Simulation summary

We ran DFT-r2SCAN on Ti3O (P-31c) (at 600 K) and found that its median free path (heat carriers) is 20 nm, its median speed (heat carriers) is 4.0 km/s and its median lifetime (heat carriers) is 5.0 ps.